Calculated properties

Crystal	Space group	Functional	Result
cubic HfMo$_2$	Fd$\bar{3}$m	r2SCAN0	cell volume V (Z = 8) 425.5 Å³
AlSc2InN4	P2/m	r2SCAN meta-GGA	volume of the unit cell 88.19 Å³; number of formula units Z 1
rhombohedral In$_6$GaTe$_6$Se	R3m	DFT (PBEsol)	volume of the conventional unit cell (hexagonal axes) 1173 Å³; number of formula units Z 3
cubic ScTiAl$_6$	Fm$\bar{3}$m	r2SCAN meta-GGA	cell volume V 519.7 Å³; number of atoms in the cell 32